Simulation summary

When Hf4C (hafnium carbide) (Pm-3m, no. 221) is calculated with MACE-MPA-0 (machine-learned potential), the unit cell volume is 93.92 Å³, the number of formula units Z is 1 and the volume per atom is 18.78 Å³.

When CaSn2O5 (calcium tin oxide) (Cmcm, no. 63) is calculated with SevenNet-l3i5 (machine-learned potential), the unit cell volume (Z = 4) is 474.1 Å³ and the volume per atom is 14.82 Å³.

We ran r²SCAN on Ba2Pd6GaBi intermetallic (C2/m, no. 12) and found that its volume of the conventional unit cell is 471.2 Å³, its number of formula units Z is 2 and its volume per atom is 23.56 Å³.

We ran LDA on LaYCu2S4 (lanthanum yttrium copper sulfide) (P-3m1, no. 164) and found that its volume of the unit cell (Z = 1) is 208.3 Å³.

We ran PBE0 on Sc2S2Se (Immm, no. 71) and found that its unit cell volume (Z = 2) is 228.0 Å³.

We ran optB86b-vdW on KNbOBr4 (C2, no. 5) and found that its unit-cell volume is 380.0 Å³, its number of atoms in the cell is 14 and its volume per atom is 27.14 Å³.

We ran PBEsol on Sr5Ge3O8 (I4mm, no. 107) and found that its unit-cell volume (Z = 2) is 472.3 Å³.

When monoclinic NiCo2Se4 (C2/m, no. 12) is calculated with BEEF-vdW, the unit cell volume is 236.7 Å³ and the number of formula units Z is 2.

We ran r2SCAN+rVV10 on SrZnSi (strontium zinc silicide) (P63/mmc, no. 194) and found that its unit-cell volume is 141.2 Å³, its number of atoms in the cell is 6 and its volume per atom is 23.53 Å³.

We ran SevenNet-0 (machine-learned potential) on Ni6BSi2 (P-62m, no. 189) and found that its unit cell volume is 92.38 Å³ and its number of formula units Z is 1.

We ran Stillinger-Weber (force field) on ordered ZnS0.5Se0.5 (Ima2, no. 46) and found that its conventional cell volume is 686.9 Å³ and its number of atoms in the cell is 32.

When PbHfO3 (lead hafnium oxide) (Amm2, no. 38) is calculated with MACE-MPA-0 (machine-learned potential), the cell volume (Z = 2) is 146.2 Å³ and the volume per atom is 14.62 Å³.

We ran r2SCAN+rVV10 on K3H2Br3 (C2/m, no. 12) and found that its cell volume is 494.1 Å³, its number of formula units Z is 2 and its volume per atom is 30.88 Å³.

When Hf3NbC2Si2 (P3m1, no. 156) is calculated with SCAN+rVV10, the volume of the unit cell (8 atoms) is 117.9 Å³.

We ran r²SCAN on YNi6Si6 (yttrium nickel silicide) (P4/nbm, no. 125) and found that its volume of the unit cell is 673.4 Å³ and its number of formula units Z is 4.

We ran r²SCAN on Bi2O3 (bismuth oxide) (P62, no. 171) and found that its unit cell volume (15 atoms) is 333.2 Å³ and its volume per atom is 22.21 Å³.